Simulation summary

According to r²SCAN, C1 Ge2 Sc4 (I4/mmm) has an energy above hull (E_hull) of 0.0 meV/atom, a cohesive energy of 5.39 eV atom⁻¹, an electronic DOS g(EF) of 0.08 per eV per atom, a bare linear specific-heat coefficient γb of 1.33 mJ/(mol K²) and a density ρ of 4.21 g/cc.